| crystal | space group | case | method | mean atomic volume [Å^3/atom] |
|---|---|---|---|---|
| Mo3SSe5 | Cm | -1.5% biaxial strain in the (001) plane | r²SCAN+D3(BJ) | 19.5 |
| HfTi2Ga4 | Immm | at 8 GPa | PET-MAD-S 1.6 (machine-learned potential) | 15.4 |
| Mg11Al6Ti6O32 | R32 | - | HSE06 hybrid DFT | 10.3 |
| V5P3N | P63/mcm | - | r2SCAN meta-GGA | 11.4 |
| CaPdSb2 | Cmcm | - | r²SCAN+rVV10 | 25.1 |
| FeOF | P21/c | - | r²SCAN+U | 11.1 |
| Cs2LaCuBr6 | P-3m1 | - | r²SCAN+rVV10 | 34.4 |
| Li2BaCaSb2 | P-3m1 | - | MS0 | 28.1 |